Sc2CrNpO8 (space group Cmmm)
functional: HSE06
calculated least direct gap: 2.48 eV

Na2PSeS2 (space group C2/m)
functional: r²SCAN
quadrupole coupling size (S): 32.7 MHz
highest NQR line (S): 16.4 MHz

cubic MnPtCuGa (space group F4̄3m, cubic)
functional: r²SCAN
sizes of spin moments (with spin-orbit coupling, Mn): 3.90 μB
net spin moment (with spin-orbit coupling): 4.07 μB per formula unit

rhombohedral CaZr(SO₄)₃ (space group R3c, rhombohedral), oxygen vacancy, site 18b at 0.03 0.21 0.56
functional: r2SCAN with HSE06 band edges
remark: further charges may be stable
transition level above valence band (+1/0): 1.70 eV
transition level below conduction band (+1/0): 4.20 eV

monoclinic Tl₂WCl₂F₄ (space group C2/m, monoclinic)
functional: r2SCAN+U
Neel temperature: 1.2 K
mean field temperature: 1.7 K
Curie Weiss temperature: -1.0 K
magnon bandwidth: 0.51 meV
fastest magnon speed: 0.34 km/s
slowest magnon speed: 0.10 km/s

Ga2SeS (space group P-3m1), (0001) surface, ending in S over Ga, from the bulk band edges
functional: HSE06
surface ionization energy: 5.93 eV

rhombohedral ZnPt₃O₇ (space group R3̄, rhombohedral), temperature: 300
functional: r²SCAN
lattice thermal conductivity in its best direction at 300 K by the Boltzmann equation in r2SCAN: 73.12 W/(m K)
mean lattice thermal conductivity with one isotope of each element at 300 K by the Boltzmann equation in r2SCAN: 52.51 W/(m K)
share of the heat-carrying phonons' scattering that is by four-phonon collisions at 300 K by the Boltzmann equation in r2SCAN: 6.5 %
free path beyond which half of the heat is carried at 300 K by the Boltzmann equation in r2SCAN: 287.5 nm
lattice thermal conductivity along a at 300 K by the Boltzmann equation in r2SCAN: 73.12 W/(m K)
lattice thermal conductivity along b at 300 K by the Boltzmann equation in r2SCAN: 73.12 W/(m K)

monoclinic Ag₂HgSnSe₃S (space group Cm, monoclinic)
functional: GW (G0W0@HSE06)
quasiparticle weight at valence top: 0.74
quasiparticle weight at conduction bottom: 0.77